{"compound": "YbYH3", "space_group": "Fd-3m", "method": "r2SCAN", "total magnetic moment per atom [Bohr magnetons per atom]": 0.20}